Within HSE06, Al$_{5}$InSb$_{6}$ (space group R3) is found to have a unit-cell volume (hexagonal axes) of 1087 Å³ and a number of atoms in the cell of 36.
Within PBEsol, Ta2V3MoC6 (space group P3m1) is found to have a unit cell volume (12 atoms) of 117.0 Å³.
Within PBE, CoMg$_{2}$ (space group I4/mcm) is found to have a unit-cell volume (Z = 4) of 208.0 Å³.
Within r2SCAN+rVV10, RuSF$_{2}$ (space group R$\bar{3}$m) is found to have a unit cell volume (hexagonal axes, 24 atoms) of 336.5 Å³ and a volume per atom of 14.02 Å³.